r2SCAN meta-GGA predicts that Pd14FeMg in No. 123 has a net moment of 0.45 μB per atom.